First-principles data

Crystal; Symmetry; Functional; V/N [Å^3/atom]
K2NbCl2Br4; C2/m; PBEsol; 29.1